When CoNTi6 (P-1) is calculated with r²SCAN, the Ti 3d contribution to N(E_F) in states per eV per Ti atom is 0.74, the Co 3d contribution to N(E_F) in states per eV per Co atom is 0.29 and the N 2p contribution to N(E_F) in states per eV per N atom is 0.037. We ran r²SCAN on SrIrCuGe2 (I-4m2) and found that its Sr 4d contribution to N(E_F) in states per eV per Sr atom is 0.37, its Ir 5d contribution to N(E_F) in states per eV per Ir atom is 0.69, its Cu 3d contribution to N(E_F) in states per eV per Cu atom is 0.16, its Ge 4s contribution to N(E_F) in states per eV per Ge atom is 0.046 and its Ge 4p contribution to N(E_F) in states per eV per Ge atom is 0.38. We ran r²SCAN on GaSr (Cmcm) and found that its Sr 4d contribution to N(E_F) in states per eV per Sr atom is 0.57, its Ga 4s contribution to N(E_F) in states per eV per Ga atom is 0.018 and its Ga 4p contribution to N(E_F) in states per eV per Ga atom is 0.89. When AgPt2Ti2 (P4/mbm) is calculated with r²SCAN, the Ti 3d contribution to N(E_F) in states per eV per Ti atom is 1.10, the Pt 5d contribution to N(E_F) in states per eV per Pt atom is 0.19 and the Ag 4d contribution to N(E_F) in states per eV per Ag atom is 0.055. When Ga12Pd6Sr (R-3m) is calculated with r²SCAN, the Sr 4d contribution to N(E_F) in states per eV per Sr atom is 0.14, the Pd 4d contribution to N(E_F) in states per eV per Pd atom is 0.12, the Ga 4s contribution to N(E_F) in states per eV per Ga atom is 0.063 and the Ga 4p contribution to N(E_F) in states per eV per Ga atom is 0.18. We ran r²SCAN on N6Ti5Zr (C2/m) and found that its Zr 4d contribution to N(E_F) in states per eV per Zr atom is 0.33, its Ti 3d contribution to N(E_F) in states per eV per Ti atom is 0.78 and its N 2p contribution to N(E_F) in states per eV per N atom is 0.11. When ScPtZn (Cmcm) is calculated with r²SCAN, the Sc 3d contribution to N(E_F) in states per eV per Sc atom is 0.64, the Pt 5d contribution to N(E_F) in states per eV per Pt atom is 0.10 and the Zn 3d contribution to N(E_F) in states per eV per Zn atom is 0.008. We ran r2SCAN+rVV10 on BiSbSe2Y4 (P2/m) and found that its Y 4d contribution to N(E_F) in states per eV per Y atom is 0.62, its Bi 6s contribution to N(E_F) in states per eV per Bi atom is 0.003, its Bi 6p contribution to N(E_F) in states per eV per Bi atom is 0.13, its Sb 5s contribution to N(E_F) in states per eV per Sb atom is 0.005, its Sb 5p contribution to N(E_F) in states per eV per Sb atom is 0.11 and its Se 4p contribution to N(E_F) in states per eV per Se atom is 0.059. We ran r²SCAN on As4Ir3Sr2 (Fmmm) and found that its Sr 4d contribution to N(E_F) in states per eV per Sr atom is 0.28, its Ir 5d contribution to N(E_F) in states per eV per Ir atom is 0.77, its As 4s contribution to N(E_F) in states per eV per As atom is 0.028 and its As 4p contribution to N(E_F) in states per eV per As atom is 0.50. We ran r²SCAN on GaMg5Ni6 (Immm) and found that its Ni 3d contribution to N(E_F) in states per eV per Ni atom is 0.39, its Ga 4s contribution to N(E_F) in states per eV per Ga atom is 0.046 and its Ga 4p contribution to N(E_F) in states per eV per Ga atom is 0.36. We ran r²SCAN on In3ZnZr5 (P6_3/mcm) and found that its Zr 4d contribution to N(E_F) in states per eV per Zr atom is 1.03, its Zn 3d contribution to N(E_F) in states per eV per Zn atom is 0.013, its In 5s contribution to N(E_F) in states per eV per In atom is 0.017 and its In 5p contribution to N(E_F) in states per eV per In atom is 0.28. When Ba4LaS5 (I4/m) is calculated with r2SCAN+rVV10, the Ba 5d contribution to N(E_F) in states per eV per Ba atom is 0.41, the La 5d contribution to N(E_F) in states per eV per La atom is 0.65, the La 4f contribution to N(E_F) in states per eV per La atom is 0.096 and the S 3p contribution to N(E_F) in states per eV per S atom is 0.028. When Hf2CrAl3 (R-3m) is calculated with r²SCAN, the Hf 5d contribution to N(E_F) in states per eV per Hf atom is 0.82, the Cr 3d contribution to N(E_F) in states per eV per Cr atom is 0.95 and the Al 3p contribution to N(E_F) in states per eV per Al atom is 0.20. When EuPdPt (Imma) is calculated with r²SCAN, the Eu 5d contribution to N(E_F) in states per eV per Eu atom is 0.29, the Eu 4f contribution to N(E_F) in states per eV per Eu atom is 0.95, the Pd 4d contribution to N(E_F) in states per eV per Pd atom is 0.45 and the Pt 5d contribution to N(E_F) in states per eV per Pt atom is 0.51. When Mg2Si2SrZn2 (R-3m) is calculated with r²SCAN, the Sr 4d contribution to N(E_F) in states per eV per Sr atom is 0.45, the Zn 3d contribution to N(E_F) in states per eV per Zn atom is 0.008 and the Si 3p contribution to N(E_F) in states per eV per Si atom is 0.13. We ran r²SCAN on Al2Mg2Zn15 (R-3m) and found that its Zn 3d contribution to N(E_F) in states per eV per Zn atom is 0.008 and its Al 3p contribution to N(E_F) in states per eV per Al atom is 0.30.